Calculated properties

1. BaCo2N2 (I4/mcm): DFT-r2SCAN reflectance (λ = 450 nm) 41 %, reflectance (λ = 550 nm) 43 %, reflectance (λ = 633 nm) 44 %, reflectance (λ = 650 nm) 43 %
2. Mg2RuH6 (No. 225), uniaxial strain ∥ [111]: +2%, transverse dimensions constant: MACE-MPA-0 (machine-learned potential) strain-induced change in total energy 1.598 meV per atom, uniaxial stress (tension positive) 3.066 GPa
3. C8H12Cu2O8P2 (No. 14): r2SCAN+rVV10 depth of the other spin channel's band edge below the valence band maximum 0.05 eV, spin splitting between the conduction band edges 0.10 eV
4. LaIn6Sn (No. 65): DFT-r2SCAN imaginary part of the dielectric constant due to interband transitions at 3 eV 9.8, imaginary part of the dielectric constant due to interband transitions at 5 eV 3.6
5. Ta3Nb2CN4 (No. 187): DFT-PBEsol lowest zone-center optical phonon frequency (negative if imaginary) 87.97 1/cm, ρ_ab (phonon-limited, 300 K) 14.72 μΩ cm, phonon-induced electrical resistivity in the c direction at 300 K 158.2 μΩ cm, total EPC strength λ 0.198, electronic mean free path ℓ at 300 K 10.06 nm
6. CsNaGe2Br6 (No. 15): r2SCAN+rVV10 magnitude of C_Q(Na) 2.41 MHz, highest Na NQR frequency 1.24 MHz, V_zz(Ge) -9.56 ×10²¹ V/m², quadrupole asymmetry parameter for germanium 0.45, magnitude of C_Q(Ge) 45.3 MHz, highest Ge NQR frequency 7.42 MHz
7. Mo3C2P (No. 155): OFR2 density of states N(E) averaged over approximately E_F ± 0.4 eV 0.297 states/eV per atom, ΔE_mix vs. P-6m2 MoP and P-6m2 MoC 197.3 meV per atom
8. Zr(PO4)F (No. 15), substitutional Al on the Zr site (AlZr): r2SCAN with HSE06 band edges (remark: further charges may be stable) unpaired electron count at charge 0 1, unpaired electron count at charge -1 0.00
9. LiMoN2 (No. 194): DFT-r2SCAN (remark: the magnetic order is undecided) largest atom-resolved magnetic moment 0.12 μ_B, spontaneous magnetization 0.09 T, magnitude of the spin polarization at the Fermi level 36 %, energy of the lowest non-ferromagnetic order relative to the ferromagnetic state 0.0 meV per magnetic atom
10. rubidium strontium phosphate (No. 62), holes: HSE06 + SOC thermopower at 300 K for a doping level of 1e+18 cm⁻³ 655 μV K⁻¹, thermopower at 300 K for a doping level of 1e+19 cm⁻³ 457 μV K⁻¹, thermopower at 300 K for a doping level of 1e+20 cm⁻³ 266 μV K⁻¹, thermopower at 300 K for a doping level of 1e+21 cm⁻³ 124 μV K⁻¹
11. Mg7Sc (No. 139): TASK density of states N(E) averaged over approximately E_F ± 0.4 eV 0.448 states/eV per atom
12. Nb5WMn4 (No. 123): DFT-r2SCAN absorptive part ε_2 of the interband dielectric function averaged from 800 to 2500 nm 33
13. tetragonal NdOBr(001)/zinc-blende AlSb(100) stack: r2SCAN+rVV10 ideal work of separation 0.18 J/m^2, smallest cross-interface atomic separation 3.86 Å, interface dipole potential step ΔV -0.17 eV
14. Hf2Co7 (No. 69), (130) face: DFT-r2SCAN γ_surf 2.5 J/m^2
15. Lu2ZrO5 (No. 63): DFT-r2SCAN elastic constant C11 247 GPa, elastic constant C12 125 GPa, elastic constant C13 100 GPa, elastic constant C22 269 GPa, elastic constant C23 95.2 GPa, elastic constant C33 275 GPa
16. ZrSnSe3 (No. 12): r2SCAN+rVV10 mean Bader atomic volume of zirconium 13.7 Å3, mean Bader atomic volume of tin 28.7 Å3, mean Bader atomic volume of selenium 32.6 Å3
17. PrMg5 (No. 191): linear response in r2SCAN electron-phonon coupling constant λ 0.48
18. PrIrSi (No. 129): MS-B86bl (remark: 4f moments left out) density of states N(E) averaged over approximately E_F ± 0.2 eV 0.513 states/eV per atom, DOS spin polarization near E_F 49.98 %, maximum spin magnetic moment on a single atom 0.057 μ_B
19. InBr3 (C2/m), sheet, 3 layers: rev-vdW-DF2 cleavage energy 0.2 J/m^2
20. Ag6InSb (No. 123): DFT-r2SCAN abs. cross section per particle volume (small sphere in water, 400–700 nm) 17 μm²/μm³, abs. cross section per particle volume (small sphere in water, 700–1350 nm) 3.3 μm²/μm³
21. Pd2NiSi4 (No. 166): DFT-r2SCAN atomic volume 15 Å³ per atom
22. ScHfRhPd (No. 216): DFT-r2SCAN unscreened Drude ħω_p 5.78 eV, energy of the lowest plasmon mode 11.44 eV, plasmonic quality factor −ε_1/ε_2 at 633 nm 0.65, solar absorptance of an opaque sample 39 %, VLT (10 nm film) 53 %, absorptive part ε_2 of the interband dielectric function averaged from 800 to 2500 nm 21
23. film of tetragonal Ba2CaWO6(112) on cubic CdTe(110): r2SCAN+rVV10 with HSE06 band edges valence band offset E_v(film) − E_v(substrate) -2.70 eV, conduction band offset E_c(film) − E_c(substrate) 0.252 eV
24. interface between Ru(0001) and BaWO4(001): r2SCAN+rVV10 (remark: this method failed a lab check: a work of adhesion's change between two substrates) ideal work of separation 0.89 J/m^2, interfacial work of adhesion (bounded above by 2γ of the metal) 0.89 J/m^2, contact angle 137 °
25. GaCrV2O6 (No. 146): r2SCAN+U (remark: without LO-TO splitting) highest-frequency Γ mode without LO–TO splitting 682 1/cm
26. NaLiLa2Ti4O12 (No. 1): DFT-r2SCAN magnitude of C_Q(Li) 0.151 MHz, highest Li NQR frequency 0.077 MHz
27. a-GaGeSe (atomic ratio Ga:Ge:Se = 11:31:58): r2SCAN+rVV10 (remark: a learned potential made the glass) density 4.63 g/cm^3
28. Mn2PtPdNi2 (No. 123), under 6 GPa: MGGAC net magnetization 1.7 μ_B/atom
29. VCr2Rh9 (No. 123): DFT-r2SCAN V_zz(V) 0.04 ×10²¹ V/m², V_zz(Cr) 0.17 ×10²¹ V/m², quadrupole asymmetry parameter for chromium 0.00, magnitude of C_Q(Cr) 0.623 MHz, highest Cr NQR frequency 0.312 MHz
30. rhodium vanadate (No. 63), at a temperature of 600 K: DFT-r2SCAN lattice thermal conductivity 15 W/mK, lattice thermal conductivity κ_pure of isotopically pure material 15 W/mK, κ_ph with boundary scattering for 100 nm grains 8.8 W/mK, phononic thermal diffusivity 4.8 mm²/s, C_V 3.11 MJ/(m³ K), heat-capacity-weighted phonon–phonon linewidth in per cent of frequency 1.7
31. VSi2 contact on InGaP2(110): DFT-r2SCAN interface energy E_int 1.61 J/m^2
32. Y4RuCu (No. 15): DFT-r2SCAN Y-4d N(E_F) per eV per Y atom 0.93, Ru-4d N(E_F) per eV per Ru atom 0.32, Cu-3d N(E_F) per eV per Cu atom 0.10